rVV10 predicts that HfVSe3Te (P3m1) has an energy of formation of -0.77 eV per atom.
SevenNet-0 (machine-learned potential) gives ordered Mg0.5Zn1.5La (P4/mmm) an energy of formation of -0.25 eV per atom.
r²SCAN predicts that Ba4Y2Cu6O13 (Pmmm) has a mean Bader basin volume (Ba) of 22.7 Å³, a mean Bader basin volume (Y) of 11.8 Å³, a mean Bader basin volume (Cu) of 12.0 Å³ and a mean Bader basin volume (O) of 12.4 Å³.
r2SCAN+rVV10 with HSE06 band edges gives the orthorhombic NiSi(011)/orthorhombic LaAsTe(001) contact (remark: this method failed a lab check: a barrier's change between two metals on one substrate) an electron barrier of 0.0230 eV and a hole barrier of 0.432 eV.
r2SCAN shifted to the HSE06 gap gives RuSbAs (Pmn21) a calculated onset above band gap of 0.44 eV, an onset of direct absorption at 10 per μm of 1.43 eV, a direct absorption at 589 nm of 22 per μm and an efficiency of an ideal solar cell 0.5 μm thick by direct absorption of 17.4 %.
GGA-PBEsol predicts that Mg3LaAl8 (P3m1) has a calculated band gap of 0.00 eV.
r²SCAN gives the Mn-Pd-Pt compound Mn3Pd3Pt2 (Cmmm) a plasma frequency of 4.61 eV, a rms Fermi velocity of 5.46 ×10⁵ m/s, a resistivity times mean free path of 13.9 ×10⁻¹⁶ Ω m², a lowest plasma frequency of 4.24 eV, a highest plasma frequency of 4.98 eV and a resistivity times mean free path along best axis of 12.1 ×10⁻¹⁶ Ω m².
r²SCAN predicts that tungsten ruthenium silicide (WRu5Si4) (P4/mmm) has an interband ε2 (3 eV) of 18 and an interband ε2 (5 eV) of 11.
r2SCAN+rVV10 predicts that Sc2GeSe4 (Fd-3m) has a nearest neighbours (Ge–Se) of 2.63 Å and a nearest neighbours (Sc–Se) of 2.71 Å.
r²SCAN predicts that the Ni-Pd-Au compound NiPd12Au6 (R-3) has a states at the Fermi level of 0.73 per eV per atom.
r2SCAN+rVV10 predicts that Sc5Se8 (C2/m) has a bulk modulus of 49 GPa.
PET-OMat-S+D3(BJ) (machine-learned potential) gives AsSeBr (P63mc) a lowest optical phonon at the zone centre (negative if imaginary) of 19.72 cm⁻¹, a mean lattice thermal conductivity at 300 K of 2.784 W/(m K), a lattice thermal conductivity across the c axis at 300 K of 3.921 W/(m K), a lattice thermal conductivity along the c axis at 300 K of 0.510 W/(m K) and a mean lattice thermal conductivity at 300 K with a single isotope of each element of 2.799 W/(m K).
r2SCAN+rVV10 gives KLiSrCl4 (P21/m) a hole mass (along b) of 0.54 m_e, a hole mass (at 8° from the normal to the bc plane) of 13 m_e and a hole mass (at 8° from c) of 29 m_e.
r²SCAN predicts that ScMgPt (Pnma) has a states at Fermi level with spin-orbit coupling of 0.50 per eV per atom and a cohesive energy with spin-orbit coupling of 4.56 eV/atom.
r²SCAN gives the (001) surface of Hf12O23 (P1) a surface energy of 1.10 J/m².
r2SCAN+rVV10 gives a cubic CoSi2(111)/monoclinic HfO2(10-1) junction a shortest distance across of 1.69 Å and an interface dipole of 1.52 eV.
the study of doping limits (r2SCAN, against HSE06's band edges) gives Zn2SnGeAs4 (I-4) a n-type doping limit below the conduction-band bottom of -0.13 eV, a p-type doping limit above the valence-band top of -0.28 eV and a lower doping limit of -0.28 eV.
r2SCAN shifted to the HSE06 gap predicts that Ca2AgRh3O8 (R3m) has a refractive index at 589 nm (across c) of 1.90 and a refractive index at 589 nm (along c) of 2.82.
r2SCAN shifted to the HSE06 gap predicts that SrB2S4 (R-3) has an onset of direct absorption at 1 per μm of 3.94 eV, a calculated onset above band gap of 0.00 eV, an onset of direct absorption at 10 per μm of 4.07 eV, a direct absorption at 589 nm of 0.00 per μm and an efficiency of an ideal solar cell 0.5 μm thick by direct absorption of 0.1 %.
r2SCAN+U gives strontium indium chromium oxide (Sr3InCrO6) (R-3c) a hole mass (in the ab plane) of 17 m_e and a hole mass (along c) of 16 m_e.
TM gives vanadium tetraphosphide (VP4) (C2/c) (ε_biax = +1.5% in the (100) plane) a density of states within about 0.2 eV of the Fermi level of 0.495 states/eV per atom.
GGA-PBEsol predicts that La2Au (Fm-3m) (remark: without LO-TO splitting) has a top optical phonon of 94 cm⁻¹.
SCAN+rVV10 gives calcium lanthanum indium sulfide (Ca2LaInS4) (P2/m) (ε_biax = +2.4% in the (001) plane, all other strains zero) an energy relative to the unstrained cell of 11.09 meV/atom and a mean in-plane stress, positive in tension of 2.760 GPa.
r²SCAN predicts that Y2NiBC2(001) surface (P4/nmm) (nonmagnetic calculation) has a surface energy of 1.06 J/m².